Calculated properties

Compound  Symmetry  Method  Result
Ca2ZnSn3  P63/mmc  r2SCAN meta-GGA  elastic constant (C11) 103 GPa; elastic constant (C12) 36.5 GPa; elastic constant (C13) 25.6 GPa; elastic constant (C33) 45.8 GPa; elastic constant (C44) 27.8 GPa
C$_4$H$_4$BrN$_2$NaO$_3$  C2/c, #15  r2SCAN+rVV10  elastic constant (C46) -0.6 GPa
La$_3$Al$_2$Si$_2$  Immm, #71  r2SCAN meta-GGA  elastic constant (C44) 40.2 GPa; elastic constant (C55) 42.6 GPa; elastic constant (C66) 64.7 GPa
BaPtSb$_2$  Cmcm, #63  r2SCAN+rVV10  elastic constant (C11) 100 GPa; elastic constant (C12) 45.3 GPa; elastic constant (C13) 49.6 GPa; elastic constant (C22) 120 GPa; elastic constant (C23) 53.4 GPa; elastic constant (C33) 117 GPa
Ba3Ta2MoO9  P-3m1  r2SCAN+U  elastic constant (C11) 298 GPa; elastic constant (C12) 107 GPa; elastic constant (C13) 121 GPa; elastic constant (C33) 289 GPa; elastic constant (C44) 112 GPa; elastic constant (C14) -19.3 GPa
NaBa$_2$Cu$_3$S$_5$  C2/m, #12  r2SCAN meta-GGA  elastic constant (C11) 81.5 GPa; elastic constant (C12) 44.1 GPa; elastic constant (C13) 36.8 GPa; elastic constant (C22) 71.8 GPa; elastic constant (C23) 39.6 GPa; elastic constant (C33) 84.9 GPa
Ni$_5$GaAs  P4/mmm, #123  r2SCAN meta-GGA  elastic constant (C11) 275 GPa; elastic constant (C12) 136 GPa; elastic constant (C13) 155 GPa; elastic constant (C33) 267 GPa; elastic constant (C44) 111 GPa; elastic constant (C66) 95.8 GPa
Sc$_7$Zr$_2$  Cmcm, #63  r2SCAN meta-GGA  elastic constant (C11) 113 GPa; elastic constant (C12) 41.8 GPa; elastic constant (C13) 40.7 GPa; elastic constant (C22) 118 GPa; elastic constant (C23) 38.8 GPa; elastic constant (C33) 105 GPa
C$_{12}$H$_{11}$N$_3$O$_5$  P2$_1$, #4  r2SCAN+rVV10  elastic constant (C46) 4.0 GPa
ScMg$_2$Au  Cmcm, #63  r2SCAN meta-GGA  elastic constant (C11) 69.3 GPa; elastic constant (C12) 72.6 GPa; elastic constant (C13) 62.3 GPa; elastic constant (C22) 97.0 GPa; elastic constant (C23) 45.0 GPa; elastic constant (C33) 94.8 GPa
Mn$_4$ZnSnC$_2$  P$\bar{6}$m2, #187  r2SCAN meta-GGA  elastic constant (C11) 220 GPa; elastic constant (C12) 64.8 GPa; elastic constant (C13) 43.6 GPa; elastic constant (C33) 195 GPa; elastic constant (C44) 55.1 GPa
CaAsN  P2$_1$/m, #11  r2SCAN meta-GGA  elastic constant (C11) 128 GPa; elastic constant (C12) 37.6 GPa; elastic constant (C13) 39.9 GPa; elastic constant (C22) 96.4 GPa; elastic constant (C23) 56.4 GPa; elastic constant (C33) 128 GPa
C$_{14}$H$_{14}$N$_4$O$_4$Zn  Cc, #9  r2SCAN+rVV10  elastic constant (C11) 22.7 GPa; elastic constant (C12) 11.1 GPa; elastic constant (C13) 18.6 GPa; elastic constant (C22) 13.8 GPa; elastic constant (C23) 13.8 GPa; elastic constant (C33) 34.9 GPa
MgVP$_2$O$_7$  P$\bar{1}$, #2  r2SCAN+U  elastic constant (C44) 59.8 GPa; elastic constant (C55) 49.8 GPa; elastic constant (C66) 48.7 GPa; elastic constant (C14) -5.6 GPa; elastic constant (C15) 24.1 GPa; elastic constant (C16) -1.5 GPa
CsPrHgSe$_3$  Cmcm, #63  r2SCAN+rVV10  elastic constant (C44) 9.1 GPa; elastic constant (C55) 19.2 GPa; elastic constant (C66) 16.6 GPa
BaEuMgSb2  Cmc21  r2SCAN+rVV10  elastic constant (C11) 81.2 GPa; elastic constant (C12) 31.6 GPa; elastic constant (C13) 24.4 GPa; elastic constant (C22) 67.2 GPa; elastic constant (C23) 17.0 GPa; elastic constant (C33) 45.3 GPa
Sc$_4$Pd$_3$Pt$_2$  C2/m, #12  r2SCAN meta-GGA  elastic constant (C11) 173 GPa; elastic constant (C12) 123 GPa; elastic constant (C13) 102 GPa; elastic constant (C22) 180 GPa; elastic constant (C23) 100 GPa; elastic constant (C33) 179 GPa
Sc4Pd3Zn2  C2/m  r2SCAN meta-GGA  elastic constant (C11) 102 GPa; elastic constant (C12) 66.4 GPa; elastic constant (C13) 80.9 GPa; elastic constant (C22) 141 GPa; elastic constant (C23) 82.7 GPa; elastic constant (C33) 161 GPa
scheelite-type LiBiF$_4$  -  r2SCAN meta-GGA  elastic constant (C11) 105 GPa; elastic constant (C12) 55.7 GPa; elastic constant (C13) 63.6 GPa; elastic constant (C33) 143 GPa; elastic constant (C44) 31.3 GPa; elastic constant (C66) 23.5 GPa
Sr$_5$As$_4$  Cmce, #64  r2SCAN+rVV10  elastic constant (C44) 21.3 GPa; elastic constant (C55) 32.2 GPa; elastic constant (C66) 15.6 GPa
C$_{20}$H$_6$F$_8$N$_6$O$_6$  P$\bar{1}$, #2  r2SCAN+rVV10  elastic constant (C24) 3.9 GPa; elastic constant (C25) -3.2 GPa; elastic constant (C26) 2.9 GPa; elastic constant (C34) 7.5 GPa; elastic constant (C35) -1.7 GPa; elastic constant (C36) 0.7 GPa
Sr$_2$Ca$_3$Zn$_4$  P2$_1$/c, #14  r2SCAN meta-GGA  elastic constant (C44) 12.9 GPa; elastic constant (C55) 9.6 GPa; elastic constant (C66) 17.0 GPa; elastic constant (C15) -5.1 GPa; elastic constant (C25) -0.1 GPa; elastic constant (C35) -2.4 GPa
C$_6$H$_8$O$_6$  P2$_1$, #4  r2SCAN+rVV10  elastic constant (C46) -3.5 GPa
PtSeS  R$\bar{3}$m, #166  r2SCAN+rVV10  elastic constant (C11) 171 GPa; elastic constant (C12) 58.4 GPa; elastic constant (C13) 21.6 GPa; elastic constant (C33) 31.3 GPa; elastic constant (C44) 13.5 GPa; elastic constant (C14) 2.2 GPa
monoclinic Ba$_2$MgSi$_2$O$_7$  -  r2SCAN meta-GGA  elastic constant (C46) -7.5 GPa
Ho$_5$S$_7$  C2/m, #12  r2SCAN meta-GGA  elastic constant (C46) -1.0 GPa
Zn2NiSbO6  P21/m  r2SCAN+U  elastic constant (C11) 325 GPa; elastic constant (C12) 125 GPa; elastic constant (C13) 120 GPa; elastic constant (C22) 296 GPa; elastic constant (C23) 107 GPa; elastic constant (C33) 276 GPa
PbZnBP$_2$O$_9$  P$\bar{1}$, #2  r2SCAN meta-GGA  elastic constant (C24) 14.5 GPa; elastic constant (C25) -3.5 GPa; elastic constant (C26) 15.7 GPa; elastic constant (C34) 0.5 GPa; elastic constant (C35) -1.7 GPa; elastic constant (C36) 3.3 GPa
MgZn$_3$W$_4$O$_{16}$  P2, #3  r2SCAN meta-GGA  elastic constant (C44) 58.0 GPa; elastic constant (C55) 75.3 GPa; elastic constant (C66) 41.1 GPa; elastic constant (C15) -13.8 GPa; elastic constant (C25) -1.9 GPa; elastic constant (C35) -14.0 GPa
MnFeNi$_4$  C2/m, #12  r2SCAN meta-GGA  elastic constant (C44) 135 GPa; elastic constant (C55) 82.1 GPa; elastic constant (C66) 128 GPa; elastic constant (C15) 22.8 GPa; elastic constant (C25) 4.8 GPa; elastic constant (C35) -15.8 GPa
C$_{18}$H$_{14}$F$_4$N$_2$O$_2$  P$\bar{1}$, #2  r2SCAN+rVV10  elastic constant (C11) 23.8 GPa; elastic constant (C12) 20.0 GPa; elastic constant (C13) 13.6 GPa; elastic constant (C22) 49.6 GPa; elastic constant (C23) 19.0 GPa; elastic constant (C33) 20.3 GPa
BeCdGe$_2$As$_4$  I$\bar{4}$, #82  r2SCAN meta-GGA  elastic constant (C16) 0.4 GPa